DFT results

Crystal & Symmetry & Case & Theory & Energy relative to the P63mc (form 1) phase [meV atom⁻¹] \\
\hline
8H-silicon carbide & No. 186 & initial space group P63mc, form 2 & GFN1-xTB (tight binding) & -3.52 \\